First-principles data

Hf$_2$VAuN (No. 123) | DFT (r2SCAN) | largest sphere-integrated spin magnetisation 1.55 μB
TiSe2 (Pbcn), -1.6% biaxial strain in the (001) plane | GFN1-xTB (tight binding) (remark: doubtful: it relaxed to a cell whose proportions differ from the given one's by over 8%) | lowest q = 0 optical phonon frequency ν$_{opt}$ (minus sign if imaginary) 56.08 cm-1
Na$_2$ScPuTe$_4$ (No. 10) | r2SCAN+rVV10 | E above hull 13 meV per atom | cohesive energy (E$_{coh}$) 3.90 eV per atom | volumetric mass density 5.75 g/cc | ΔE$_f$ with SOC -1.357 eV per atom
C$_{20}$H$_{32}$CdN$_4$O$_6$S$_2$ (No. 2), (110) face, OH$_2$ termination above OH$_2$ and CH, from the bulk band edges | hybrid DFT (HSE06) | surface IP 6.6 eV
Y$_8$GeTe$_3$S$_3$ (No. 166) | hybrid DFT (HSE06) | calculated energy band gap 0.0 eV
Nb$_2$NiSn (No. 123) | DFT (r2SCAN) | smallest niobium–niobium separation d$_{min}$ 2.76 Å | minimum nickel–tin bond distance d$_{min}$ 2.76 Å
MnP-type RhSi, (010) face | DFT (r2SCAN) | workfunction 4.8 eV
orthorhombic Sr$_2$Ge(001) deposited on monoclinic GdTaO$_4$(001) | r2SCAN+rVV10 | work per unit area to separate the interface into two free surfaces 0.90 J/m² | shortest distance across the interface 2.39 Å | interface dipole -0.70 eV
La$_3$MgAlSe$_7$ (No. 173) | r2SCAN+rVV10 | compression modulus 53 GPa
Nd$_2$Co$_2$Al (No. 71) | DFT (r2SCAN) (remark: 4f moments left out) | largest site-resolved magnetic moment 1.51 μB | volume magnetization μ$_{0M}$ 0.26 T | abs(P(E$_F$)) 8 % | energetic preference for ferromagnetism over the lowest-lying alternative ordering 6 meV per magnetic atom
a-Sc$_{0.8}$Hf$_{0.2}$O$_{1.37}$N$_{0.15}$ gate dielectric on GaN | r2SCAN with hybrid band edges (remark: a learned potential made the glass; this method failed a lab check: barrier for electrons) | conduction-band offset ΔE$_c$ (Sc$_{0.8}$Hf$_{0.2}$O$_{1.37}$N$_{0.15}$ relative to GaN) 1.64 eV
Y$_2$Ru$_4$Ge$_3$P (No. 99) | DFT (r2SCAN) | volume-specific absorption cross-section σ$_{abs}$/V of a small sphere in H₂O (400–700 nm) 16 μm²/μm³ | volume-specific absorption cross-section σ$_{abs}$/V of a small sphere in H₂O (700–1350 nm) 8.0 μm²/μm³
double perovskite Sr$_2$SmSbO$_6$, lithium incorporated on the strontium sublattice (Li$_{Sr}$) | r2SCAN with HSE06 band edges | ZPL (e⁻ capture at q = 0) 4.54 eV | structural relaxation energy after a defect of charge 0 captures an electron 1.27 eV | mean phonon energy E$_{ph}$ for capture of an electron by the 0 charge state 54 meV | Huang–Rhys factor S (lower bound, electron capture, q = 0) 23.6 | classical electron capture barrier for charge state 0 2.11 eV | vertical emission energy for radiative electron capture by the 0 state 3.27 eV
C$_{14}$H$_{10}$HgN$_6$S$_2$ (No. 15) | r2SCAN+rVV10 | m$_e$* 1.90 m₀
CaY$_2$Ir$_9$ (No. 166) | DFT (r2SCAN) | V/N 18 Å³/atom
Tm$_2$GeI$_2$ (No. 166) | r2SCAN+rVV10 | Tm 5d orbital occupancy per atom 1.9 | Ge 4s orbital occupancy per atom 1.3 | mean energy of the filled germanium 4s states measured from the valence band edge -7.83 eV | Ge 4p orbital occupancy per atom 3.4 | mean energy of the filled germanium 4p states measured from the valence band edge -1.32 eV | I 5p orbital occupancy per atom 5.2